Simulation summary

r2SCAN+rVV10 predicts that NdDyTe2 [R-3m, rhombohedral] has a weighted surface energy of the Wulff shape of 0.51 J/m^2, a particle flatness (Wulff model) of 1, an equilibrium crystal shape (ECS) elongation of 1.02 and a ΔEf (5 nm particle) of -1.474 eV per atom.
DFT-r2SCAN predicts that Mn4Fe10Si4Bi5 [Cmmm, orthorhombic] has a weighted surface energy of the Wulff shape of 0.62 J/m^2, a Wulff area ratio A_{hkl}/A_total for the dominant form of 39 %, a particle flatness (Wulff model) of 1.13, an equilibrium crystal shape (ECS) elongation of 1.67, a sphericity Ψ of the equilibrium particle shape of 0.84 and a ΔEf (5 nm particle) of 0.188 eV per atom.